Computed values

| Formula | Space group | Functional | Result |
|---|---|---|---|
| RhAlCdS₄ | P4₁22 | DFT (r2SCAN) | n(Cd 4d) per atom summed over filled states 10; occupied Cd 4d band center relative to the valence band maximum -7.98 eV; n(Al 3p) per atom summed over filled states 1.7; n(Rh 4d) per atom summed over filled states 7.8; occupied Rh 4d band center relative to the valence band maximum -2.07 eV; n(S 3p) per atom summed over filled states 4.7 |
| In₇Au₄Ca₃ | C2/m | DFT (r2SCAN) | n(Au 5d) per atom summed over filled states 9.6; barycentre of the filled part of the Au 5d band referenced to the Fermi energy -5.06 eV; n(In 5s) per atom summed over filled states 1.3; barycentre of the filled part of the In 5s band referenced to the Fermi energy -5.67 eV; n(In 5p) per atom summed over filled states 2.4; barycentre of the filled part of the In 5p band referenced to the Fermi energy -3.12 eV |
| La7VO7Se5 | Cmcm | DFT (r2SCAN) | n(La 5d) per atom summed over filled states 1.3; occupied La 5d band center relative to the valence band maximum -3.52 eV; n(La 4f) per atom summed over filled states 0.2; occupied La 4f band center relative to the valence band maximum -2.70 eV; n(V 3d) per atom summed over filled states 3.3; occupied V 3d band center relative to the valence band maximum -1.94 eV |
| AlCuIrMg₃Y₃ | P6̄ | DFT (r2SCAN) | n(Al 3p) per atom summed over filled states 2.8; barycentre of the filled part of the Al 3p band referenced to the Fermi energy -1.62 eV |
| PtPd₆Mo₂ | C2/m | DFT (r2SCAN) | n(Mo 4d) per atom summed over filled states 5.1; barycentre of the filled part of the Mo 4d band referenced to the Fermi energy -2.90 eV; n(Pd 4d) per atom summed over filled states 9.2; barycentre of the filled part of the Pd 4d band referenced to the Fermi energy -3.26 eV; n(Pt 5d) per atom summed over filled states 8.9; barycentre of the filled part of the Pt 5d band referenced to the Fermi energy -3.65 eV |
| Sr2LaCoMnO7 | Cm | r²SCAN+U | n(La 5d) per atom summed over filled states 1.2; barycentre of the filled part of the La 5d band referenced to the Fermi energy -3.23 eV; n(La 4f) per atom summed over filled states 0.2; barycentre of the filled part of the La 4f band referenced to the Fermi energy -2.43 eV; n(Co 3d) per atom summed over filled states 7.0; barycentre of the filled part of the Co 3d band referenced to the Fermi energy -3.79 eV |
| MgBiF₅ | C2/c | DFT (r2SCAN) | n(Bi 6s) per atom summed over filled states 1.9; occupied Bi 6s band center relative to the valence band maximum -6.81 eV; n(Bi 6p) per atom summed over filled states 0.9; occupied Bi 6p band center relative to the valence band maximum -3.98 eV; n(F 2p) per atom summed over filled states 5.7; occupied F 2p band center relative to the valence band maximum -2.52 eV |
| La2MnGe3 | Pmm2 | DFT (r2SCAN) | n(La 5d) per atom summed over filled states 2.2; barycentre of the filled part of the La 5d band referenced to the Fermi energy -2.29 eV; n(La 4f) per atom summed over filled states 0.2; barycentre of the filled part of the La 4f band referenced to the Fermi energy -1.63 eV; n(Mn 3d) per atom summed over filled states 5.5; barycentre of the filled part of the Mn 3d band referenced to the Fermi energy -3.27 eV |
| Pd₃CoTe₈ | C2/m | r²SCAN+rVV10 | n(Te 5p) per atom summed over filled states 4.1; barycentre of the filled part of the Te 5p band referenced to the Fermi energy -3.47 eV |
| ZnAgPtPd | P4mm | DFT (r2SCAN) | n(Pd 4d) per atom summed over filled states 9.6; barycentre of the filled part of the Pd 4d band referenced to the Fermi energy -2.48 eV; n(Pt 5d) per atom summed over filled states 9.3; barycentre of the filled part of the Pt 5d band referenced to the Fermi energy -2.79 eV; n(Ag 4d) per atom summed over filled states 9.8; barycentre of the filled part of the Ag 4d band referenced to the Fermi energy -4.29 eV |
| VScSr₂O₆ | Fm3̄m | DFT (r2SCAN) | n(Sc 3d) per atom summed over filled states 1.3; occupied Sc 3d band center relative to the valence band maximum -2.87 eV; n(V 3d) per atom summed over filled states 2.8; occupied V 3d band center relative to the valence band maximum -3.91 eV; n(O 2p) per atom summed over filled states 5.0; occupied O 2p band center relative to the valence band maximum -2.26 eV |
| Ni5GaB2 | Immm | DFT (r2SCAN) | n(B 2p) per atom summed over filled states 2.7; barycentre of the filled part of the B 2p band referenced to the Fermi energy -4.78 eV |
| CsBa2Nb3O10 | P4/mmm | DFT (r2SCAN) | n(Cs 5p) per atom summed over filled states 6.0; occupied Cs 5p band center relative to the valence band maximum -6.48 eV; n(Ba 5p) per atom summed over filled states 5.9; occupied Ba 5p band center relative to the valence band maximum -10.16 eV; n(Nb 4d) per atom summed over filled states 2.6; occupied Nb 4d band center relative to the valence band maximum -3.41 eV |
| coronene (C₂₄H₁₂) | - | r²SCAN+rVV10 | n(C 2p) per atom summed over filled states 3.1; occupied C 2p band center relative to the valence band maximum -5.70 eV; n(H 1s) per atom summed over filled states 0.7; occupied H 1s band center relative to the valence band maximum -6.24 eV |
| V₂RhTe₆ | C2/m | r²SCAN+rVV10 | n(Te 5p) per atom summed over filled states 4.2; barycentre of the filled part of the Te 5p band referenced to the Fermi energy -3.12 eV |
| Pd₄MnNb | C2/m | DFT (r2SCAN) | n(Nb 4d) per atom summed over filled states 4.1; barycentre of the filled part of the Nb 4d band referenced to the Fermi energy -2.61 eV; n(Mn 3d) per atom summed over filled states 5.4; barycentre of the filled part of the Mn 3d band referenced to the Fermi energy -3.22 eV; n(Pd 4d) per atom summed over filled states 9.3; barycentre of the filled part of the Pd 4d band referenced to the Fermi energy -3.14 eV |